Calculated properties

compound & symmetry & case & theory & result & expt. \\
\hline
orthorhombic CsCuCd2Se3 & Ama2, #40 & element: Cs & a learned potential, harmonic, at constant volume, on a structure that the potential relaxed and DFT didn't & harmonic heat capacity at 298 K by a learned potential 169.4 J/(mol K) & - \\
tetragonal ThZn4 & I4/mmm, #139 & - & PBEsol, harmonic & maximum phonon frequency (PBEsol) 249 cm^-1; most negative phonon frequency (PBEsol, 0 if no imaginary modes) 0 cm^-1; minimum PBEsol ω_opt at Γ (< 0 if imaginary) 67 cm^-1; constant-volume heat capacity at 298 K (PBEsol, harmonic approximation) 119.5 J/(mol K); normalized first moment of the Zn partial phonon DOS (PBEsol) 148 cm^-1; one-dimensional root mean square displacement of zinc atoms at 298 K (PBEsol) 0.107 Å & - \\
hexagonal Ba3CaMn3O9 & P-6m2, #187 & - & PET-OMat, harmonic, at constant volume, on a structure that the potential relaxed and DFT didn't & harmonic heat capacity at 298 K by a learned potential 331 J/(mol K) & - \\
tetragonal MgPt2Be & P4/mmm, #123 & element: Pt & a learned potential, harmonic, on a structure that the potential relaxed and DFT didn't & MLIP ratio of the top to the bottom of the first phonon gap (1 if gapless) 1.08; E_ZP (ML potential) 42.3 meV/atom; S_vib (298 K, MLIP) 114.4 J/(mol K); platinum phonon band centre from a machine-learned interatomic potential 119 cm^-1; √⟨u²⟩ per Cartesian direction for Pt at T = 298 K (machine-learned force field) 0.064 Å & - \\
tetragonal DyCuOSe & P4/nmm, #129 & - & PBEsol, harmonic & vibrational contribution to the entropy at T = 298 K from DFT-PBEsol 133.6 J/(mol K); lowest phonon frequency at cell-doubling q-points (PBEsol, negative if imaginary) 30 cm^-1; highest zone-centre vibrational frequency in PBEsol neglecting LO–TO splitting 534 cm^-1; average phonon frequency (PBEsol) 204 cm^-1; PBEsol zero-point energy 38.0 meV/atom; PBEsol first phonon gap edge ratio (upper/lower, 1 if gapless) 1.77 & - \\
tetragonal NaAu4Al4 & I422, #97 & temperature: 300 & PET-OMAD, anharmonic (SCPH), at 300 K, on a structure that the potential relaxed and DFT didn't & MLIP-based SCPH volume V at T = 300 K 20.56 Å3/atom; MLP-based SCPH phonon entropy S_ph at 300 K 337.5 J/(mol K) & - \\
monoclinic YCI & C2/m, #12 & - & PET-MAD, harmonic (on a structure that the potential relaxed and DFT didn't) & MLIP ratio of the top to the bottom of the first phonon gap (1 if gapless) 1.45; E_ZP (ML potential) 48.7 meV/atom; S_vib (298 K, MLIP) 97.2 J/(mol K); harmonic heat capacity at 298 K by a learned potential 64.2 J/(mol K) & - \\
cubic HfAuGa & F-43m, #216 & element: Au & PBEsol, harmonic & PBEsol first phonon gap edge ratio (upper/lower, 1 if gapless) 1.07; PBEsol zero-point energy 25.5 meV/atom; vibrational contribution to the entropy at T = 298 K from DFT-PBEsol 112.8 J/(mol K); normalized first moment of the Au partial phonon DOS (PBEsol) 121 cm^-1; average force constant of the Au atoms from DFT-PBEsol 198 N/m; one-dimensional root mean square displacement of gold atoms at 0 K (PBEsol) 0.0295 Å & - \\
orthorhombic SrHgS2 & Pnnm, #58 & element: Sr & PET-MAD, harmonic (on a structure that the potential relaxed and DFT didn't) & MLIP ratio of the top to the bottom of the first phonon gap (1 if gapless) 1.22; E_ZP (ML potential) 28.9 meV/atom; S_vib (298 K, MLIP) 159.2 J/(mol K); harmonic heat capacity at 298 K by a learned potential 93.6 J/(mol K); strontium phonon band centre from a machine-learned interatomic potential 110 cm^-1; √⟨u²⟩ per Cartesian direction for Sr at T = 298 K (machine-learned force field) 0.127 Å & - \\
cubic SiC7 & P-43m, #215 & - & PET-OMAD-S (machine-learned potential) & coefficient of linear expansion at 300 K averaged over the three principal axes 1.996 ppm/K; average Grüneisen parameter at 300 K 0.865; constant-pressure heat capacity (Cp) at 300 K 76.368 J/(mol K); S(298.15 K) 36.336 J/(mol K) & - \\
cubic PtAlGe & F-43m, #216 & - & r2SCAN, quasi-harmonic to first order, at constant pressure, with the electrons' part, if any & r2SCAN isobaric heat capacity at 300 K 71.4 J/(mol K) & - \\
defect chalcopyrite CdIn2Te4 & I-4 & - & PBEsol, harmonic & PBEsol first phonon gap edge ratio (upper/lower, 1 if gapless) 1.13; PBEsol zero-point energy 19.0 meV/atom; vibrational contribution to the entropy at T = 298 K from DFT-PBEsol 329.7 J/(mol K); constant-volume heat capacity at 298 K (PBEsol, harmonic approximation) 170.1 J/(mol K) & - \\
CaLaTc4Si4 & P4/mmm & - & PBEsol, quasi-harmonic to first order, at constant pressure, with the electrons' part, if any & isobaric heat capacity C_p at 300 K (PBEsol) 230 J/(mol K) & - \\
tetragonal LiAgIn2Te4 & I-4, #82 & - & PBEsol & coefficient of linear expansion at 300 K averaged over the three principal axes 6.656 ppm/K; average Grüneisen parameter at 300 K 0.552; constant-pressure heat capacity (Cp) at 300 K 191.60 J/(mol K); S(298.15 K) 355.04 J/(mol K) & - \\
tetragonal RbLiSe & P4/nmm, #129 & - & PET-OMAD-S (machine-learned potential) & S(298.15 K) 113.79 J/(mol K) & - \\
tetragonal ScVGeH & I4/mmm, #139 & - & r2SCAN, harmonic & first phonon band gap edge ratio from r2SCAN (upper/lower, 1 when there is no gap) 2.98; zero-point energy (ZPE) calculated with r2SCAN 75.9 meV/atom; r2SCAN vibrational entropy at 298 K 80.4 J/(mol K) & - \\
half-Heusler lithium zinc phosphide (LiZnP) & - & at 12 GPa & PBEsol & lowest optical-branch frequency at the BZ center (negative for an imaginary mode) 290.7 cm^-1; coefficient of linear expansion at 300 K averaged over the three principal axes 8.197 ppm/K; average Grüneisen parameter at 300 K 1.148; constant-pressure heat capacity (Cp) at 300 K 61.95 J/(mol K); S(298.15 K) 63.36 J/(mol K) & - \\
rhombohedral AlBNP & R3m, #160 & - & PBEsol & lowest optical-branch frequency at the BZ center (negative for an imaginary mode) 195.0 cm^-1; coefficient of linear expansion at 300 K averaged over the three principal axes 3.139 ppm/K; α_⊥c(300 K) 3.424 ppm/K; c-axis coefficient of thermal expansion (CTE) at 300 K 2.570 ppm/K; average Grüneisen parameter at 300 K 0.717; constant-pressure heat capacity (Cp) at 300 K 62.20 J/(mol K) & - \\
tetragonal RhIrAl2 & P4/mmm, #123 & - & PET-OMAD-S (machine-learned potential) & lowest optical-branch frequency at the BZ center (negative for an imaginary mode) 122.8 cm^-1; coefficient of linear expansion at 300 K averaged over the three principal axes 8.850 ppm/K; average Grüneisen parameter at 300 K 1.974; constant-pressure heat capacity (Cp) at 300 K 90.72 J/(mol K); S(298.15 K) 105.68 J/(mol K) & - \\
monoclinic NiTa3S6 & Cm, #8 & double counting: fixed, kelvin: 600 & PBEsol+DMFT at 600 K with a fixed double counting & magnetic-ion character at the poorer band edge in DMFT, set to 0 if gapless or if a wide band determines the gap 0.0 %; electronic heat capacity coefficient by DMFT 34 mJ/(mol K²) & - \\
rock-salt rubidium bromide (RbBr) & Fm-3m, #225 & at 1.5 GPa & PBEsol & constant-pressure heat capacity (Cp) at 300 K 50.72 J/(mol K); S(298.15 K) 101.76 J/(mol K) & RbBr (Fm-3m) at ambient pressure: heat capacity = 12.7 cal/(mol K) (298 K), standard entropy = 110 J/(mol K) (298 K) \\
TaMo2 & I4/mmm & - & PET-OMAD-S (machine-learned potential) & lowest optical-branch frequency at the BZ center (negative for an imaginary mode) 160.7 cm^-1; coefficient of linear expansion at 300 K averaged over the three principal axes 5.277 ppm/K; α_⊥c(300 K) 4.982 ppm/K; c-axis coefficient of thermal expansion (CTE) at 300 K 5.867 ppm/K; average Grüneisen parameter at 300 K 1.531; constant-pressure heat capacity (Cp) at 300 K 70.68 J/(mol K) & - \\
TmIr3B2 & P6/mmm & - & r2SCAN, harmonic & first phonon band gap edge ratio from r2SCAN (upper/lower, 1 when there is no gap) 1; zero-point energy (ZPE) calculated with r2SCAN 43.8 meV/atom; r2SCAN vibrational entropy at 298 K 193.8 J/(mol K) & - \\
tetragonal RbLiS & P4/nmm, #129 & - & PET-OMAD-S (machine-learned potential) & lowest optical-branch frequency at the BZ center (negative for an imaginary mode) 74.81 cm^-1; coefficient of linear expansion at 300 K averaged over the three principal axes 29.11 ppm/K; α_⊥c(300 K) 35.11 ppm/K; c-axis coefficient of thermal expansion (CTE) at 300 K 17.12 ppm/K; average Grüneisen parameter at 300 K 1.370; constant-pressure heat capacity (Cp) at 300 K 71.10 J/(mol K) & - \\